DFT results

Formula	Space group	Functional	Reflectance (450 nm) [%]	Reflectance (550 nm) [%]	Reflectance (633 nm) [%]	Reflectance (650 nm) [%]
Cu2Ga	P-62m	r2SCAN	61	54	60	62
Mg₁₄AlSi	Amm2	r2SCAN	87	87	87	87
NaCl-type NdBi	-	r2SCAN+rVV10	41	40	40	40
Sc₂NiAs	Amm2	r2SCAN	46	50	48	47
Mo₂AlC MAX phase	-	r2SCAN	41	45	58	58
LaRuGa4	Pmma	r2SCAN	49	55	53	52
ScCo₂Si₂	I4/mmm	r2SCAN	42	42	52	53
ScPd₆Ga₂	C2/m	r2SCAN	49	49	54	55
ordered Zr₃In₀.₅Al₀.₅	Pm3̄	r2SCAN	62	59	62	62
SrC₈	Fddd	r2SCAN	54	60	62	63
Y3HgCd3Ga2	P-62m	r2SCAN	59	54	53	52
RbNaPdSb₂	Cmcm	r2SCAN+rVV10	42	55	55	54
Sr₂Pd₄AgSb₃	P4̄m2	r2SCAN	40	49	52	51
Ba₂Mg₄GaSi₃	P4̄m2	r2SCAN	47	41	37	37
Zr₆Ir₅Pd	P2/m	r2SCAN	39	45	59	60
Ca2Ni2Ge3	Cmcm	r2SCAN	41	40	42	42